Zr$_{2}$O(AsO$_{4}$)$_{2}$ in C2/m, monoclinic
functional: r²SCAN
calculated density: 4.25 g/cm3
energy above the convex hull of competing phases: -18 meV atom⁻¹
cohesive energy: 5.74 eV per atom